Computed values

crystal  symmetry  theory  remark  result
MnS  P-43m  PBE  -  unit-cell volume 174.9 Å³; number of atoms in the cell 8; volume per atom 21.86 Å³
BaGeOS2  P212121  PBE  -  unit-cell volume (20 atoms) 530.6 Å³; volume per atom 26.53 Å³
RhCu3  P-6m2  r2SCAN  -  unit-cell volume (4 atoms) 48.96 Å³
WV2C2Si  P63/mmc  r2SCAN  -  unit-cell volume (Z = 2) 132.7 Å³
Ba3CaN2O  P4/mmm  HSE06  -  unit-cell volume 171.6 Å³; number of formula units Z 1
Ca3PdSb2  Pnma  r2SCAN+rVV10  -  unit-cell volume (24 atoms) 658.1 Å³; volume per atom 27.42 Å³
SiO2  I-4  MACE-MPA-0 (machine-learned potential)  doubtful  unit-cell volume 397.2 Å³; number of formula units Z 8
Sr4AuCu3  Pmm2  LDA  -  unit-cell volume 206.5 Å³; number of formula units Z 1
YSc2InN4  P1  PBEsol  -  unit-cell volume 197.6 Å³; number of atoms in the cell 16; volume per atom 12.35 Å³
TiW3  Fm-3m  r2SCAN  -  unit-cell volume (Z = 4) 252.3 Å³; volume per atom 15.77 Å³
Zr2Ag  I4/mmm  MACE-MPA-0 (machine-learned potential)  -  unit-cell volume 128.9 Å³; number of formula units Z 2
In2GaP2Sb  Imm2  PBEsol  -  unit-cell volume (Z = 2) 314.8 Å³
La10Ag8ZnCu  I4/mmm  r2SCAN  -  unit-cell volume 1091 Å³; number of atoms in the cell 40
CaAl2Si2-type BaCd2As2  -  PET-OMAD-S (machine-learned potential)  -  unit-cell volume (Z = 1) 133.8 Å³
LuFeAl2  Cmcm  PBEsol  -  unit-cell volume (Z = 4) 265.8 Å³; volume per atom 16.61 Å³
Zr2CO  P4/mmm  MS2  -  unit-cell volume (Z = 1) 49.60 Å³; volume per atom 12.40 Å³
P3N3Br8  Cm  r2SCAN+D4  -  unit-cell volume 812.3 Å³; number of formula units Z 2
tetragonal WO3  P4/ncc  r2SCAN  -  unit-cell volume 216.6 Å³; number of formula units Z 4; volume per atom 13.54 Å³
body-centered cubic Ta  -  PET-OMAD-S (machine-learned potential)  -  unit-cell volume 35.33 Å³; number of atoms in the cell 2; volume per atom 17.66 Å³
GeSc2STe3  R3m  rev-vdW-DF2  -  unit-cell volume (hexagonal axes) 561.2 Å³; number of atoms in the cell 21
rock-salt YN  -  r2SCAN  -  unit-cell volume 117.4 Å³; number of formula units Z 4; volume per atom 14.68 Å³
erniggliite (Tl2As2SnS6)  -  PET-OMAD-S (machine-learned potential)  -  unit-cell volume (Z = 1) 274.1 Å³; volume per atom 24.92 Å³
BiMnInO6  P-31c  r2SCAN+U  -  unit-cell volume 213.5 Å³; number of formula units Z 2
SrSb  P63/mmc  PBEsol  -  unit-cell volume (Z = 2) 144.5 Å³; volume per atom 36.12 Å³
Ba2MgCa  Imm2  r2SCAN  -  unit-cell volume 345.5 Å³; number of atoms in the cell 8
CdHg4Te5  I-4m2  Stillinger-Weber (force field)  -  unit-cell volume 675.1 Å³; number of formula units Z 2
C6H8N10  P21/c  r2SCAN+D4  -  unit-cell volume (Z = 2) 460.8 Å³
AuPt  Pmmn  optB88-vdW  -  unit-cell volume (4 atoms) 67.54 Å³; volume per atom 16.89 Å³
In2B4N3P3  C222  PET-OMAD-S (machine-learned potential)  -  unit-cell volume (Z = 2) 282.2 Å³
SrBaZr2O6  P4/mmm  WC  -  unit-cell volume (10 atoms) 143.7 Å³
Rb2NiAs2  Cmcm  r2SCAN  -  unit-cell volume 581.6 Å³; number of formula units Z 4
CsPt4Cd4  P4/mmm  r2SCAN  -  unit-cell volume 192.5 Å³; number of formula units Z 1